First-principles data

## monoclinic PdFe2Te4 (C2/m, no. 12), +−+− spin arrangement
AM05 results
remark: doubtful
energy relative to the FM-initialized state: 22.83 meV per Fe atom